First-principles data

Compound & Space group & Case & Method & Remark & Maximum power factor divided by relaxation time at 300 K [×10¹⁰ W/(m K² s)] & Maximum power factor divided by relaxation time at 600 K [×10¹⁰ W/(m K² s)] & Maximum power factor divided by relaxation time at 900 K [×10¹⁰ W/(m K² s)] \\
\hline
CaAg$_2$O$_4$ & No. 88 & holes & r²SCAN + SOC & The undoped crystal's own electrons and holes change the coefficient by 10 μV/K or more up to 10¹⁸ per cm³ at 900 K, and the second set's often at heavier doping and lower temperature too. Those values hang on the gap, and on giving electrons and holes the same relaxation time. r2SCAN usually makes a gap too narrow. HSE06 gives these bands a gap of 2.48 eV & 20 & 23 & 24 \\